First-principles data

According to r²SCAN+rVV10 with HSE06 band edges, a phosphorus-on-arsenic substitution (P_As) in CaAs (P-62m) (site 2e at 0 0 0.29, in the growth that favours it most) has a ΔEf(q = 0) with the Fermi energy at the VBM of 0.11 eV, a ΔEf(q = -1) with the Fermi energy at the VBM of 0.57 eV, a ΔEf(q = -2) with the Fermi energy at the VBM of 1.00 eV, a ΔEf(q = -3) with the Fermi energy at the VBM of 1.52 eV and a ΔEf(q = -4) with the Fermi energy at the VBM of 2.10 eV.